Simulation summary

We ran r2SCAN+SOC on tetragonal NbAu$_{3}$ in P4/nmm and found that its unit-cell volume is 141.0 Å³ and its number of formula units Z is 2.
When orthorhombic Ni$_{2}$AlAs in Pmc2$_{1}$ is calculated with AM05, the cell volume V (8 atoms) is 104.1 Å³.
We ran DFT (PBEsol) on orthorhombic MoRuCo in Amm2 and found that its unit cell volume (Z = 4) is 153.9 Å³ and its volume per atom is 12.82 Å³.
We ran optB88-vdW on AlB2-type NbB$_{2}$ in P6/mmm and found that its volume of the unit cell (3 atoms) is 27.98 Å³.
We ran DFT (PBE) on ScFePd in Imma and found that its unit cell volume (12 atoms) is 193.5 Å³ and its volume per atom is 16.13 Å³.
We ran DFT (PBEsol) on triclinic SrAgIBr$_{5}$ in P1 and found that its unit cell volume is 292.0 Å³ and its number of atoms in the cell is 8.
We ran DFT-LDA on SiGe3 in P-6m2 and found that its unit cell volume (8 atoms) is 169.4 Å³.
When cubic Fe$_{2}$NiPb in F$\bar{4}$3m is calculated with HSE06 hybrid DFT, the unit cell volume (16 atoms) is 233.9 Å³.
We ran r2SCAN meta-GGA on NaPbSb in P63mc and found that its cell volume is 194.8 Å³ and its number of atoms in the cell is 6.
When orthorhombic PNS in I2$_{1}$2$_{1}$2$_{1}$ is calculated with DFT (PBEsol), the conventional cell volume is 204.0 Å³ and the number of formula units Z is 4.
We ran N12 on Mg5Ir6Al in Immm and found that its unit cell volume is 343.7 Å³ and its number of formula units Z is 2.
We ran r2SCAN+rVV10 on tetragonal Hg$_{2}$CdZnS$_{4}$ in I$\bar{4}$ and found that its unit cell volume (16 atoms) is 379.2 Å³.
When tetragonal Cs$_{3}$AuCl$_{2}$ in I4/mmm is calculated with revTPSS, the unit cell volume is 547.9 Å³ and the number of atoms in the cell is 12.
We ran r2SCAN+rVV10 on cubic Ba$_{3}$In$_{2}$O$_{5}$Cl$_{2}$ in I2$_{1}$3 and found that its unit cell volume is 1100 Å³ and its number of formula units Z is 4.
When orthorhombic Ba$_{2}$Ir$_{3}$As$_{4}$ in Fmmm is calculated with r2SCAN meta-GGA, the volume of the unit cell is 852.1 Å³, the number of formula units Z is 4 and the volume per atom is 23.67 Å³.
We ran r2SCAN meta-GGA on MgTi2FeIr2Ga2 in P-4m2 and found that its unit cell volume is 115.3 Å³ and its number of atoms in the cell is 8.
When trigonal Li$_{3}$TlO$_{3}$ in P$\bar{3}$1m is calculated with HSE06 hybrid DFT, the cell volume is 148.7 Å³ and the number of formula units Z is 2.
When monoclinic In$_{2}$Ga$_{2}$AlP$_{5}$ in Cm is calculated with DFT (PBEsol), the cell volume V is 442.6 Å³, the number of atoms in the cell is 20 and the volume per atom is 22.13 Å³.
We ran DFT (PBEsol) on orthorhombic Mg$_{2}$AsSb$_{3}$ in Cmc2$_{1}$ and found that its volume of the conventional unit cell is 767.0 Å³ and its number of formula units Z is 4.
We ran CHGNet 0.3.0+D3(BJ) (machine-learned potential) on GeSi3O8 in Pmmm and found that its unit cell volume (12 atoms) is 99.50 Å³ and its volume per atom is 8.292 Å³.
When monoclinic Sn$_{3}$Ge in C2/c is calculated with MACE-MPA-0 (machine-learned potential), the unit cell volume is 417.9 Å³, the number of atoms in the cell is 16 and the volume per atom is 26.12 Å³.
When hexagonal PbBe$_{3}$O$_{4}$ in P$\bar{6}$2c is calculated with MACE-MPA-0 (machine-learned potential), the conventional cell volume (Z = 2) is 171.6 Å³ and the volume per atom is 10.73 Å³.
We ran r2SCAN+rVV10 on monoclinic Y$_{5}$BiTe$_{5}$ in C2/m and found that its unit cell volume is 696.1 Å³ and its number of atoms in the cell is 22.
When Ta2NbP3 in P-3m1 is calculated with rSCAN, the cell volume (6 atoms) is 96.91 Å³.
We ran PBEsol+U on Li2MoO4 in Fd-3m and found that its unit cell volume (Z = 8) is 591.3 Å³ and its volume per atom is 10.56 Å³.
When monoclinic SrTiVO$_{5}$ in C2/c is calculated with r2SCAN meta-GGA, the cell volume is 414.4 Å³ and the number of formula units Z is 4.
When KTl2Cl4 in C2/m is calculated with r2SCAN+rVV10, the cell volume V is 894.9 Å³, the number of formula units Z is 4 and the volume per atom is 31.96 Å³.
When orthorhombic LaIn$_{2}$ in Imma is calculated with AM05, the cell volume is 328.1 Å³ and the number of formula units Z is 4.
When β-FeSe in P4/nmm is calculated with OFR2, the volume of the unit cell (4 atoms) is 83.80 Å³ and the volume per atom is 20.95 Å³.
We ran PET-OMat-S (machine-learned potential) on tetragonal Ti$_{2}$Mn$_{8}$AlGa in P$\bar{4}$m2 and found that its volume of the conventional unit cell is 148.4 Å³ and its number of formula units Z is 1.
We ran DFT (PBE) on tetragonal CrTi$_{2}$O$_{6}$ in P4$_{2}$/mnm and found that its unit-cell volume is 185.6 Å³ and its number of formula units Z is 2.
We ran r2SCAN meta-GGA on orthorhombic Li$_{8}$Bi$_{2}$Te in Immm and found that its unit-cell volume is 444.4 Å³ and its number of formula units Z is 2.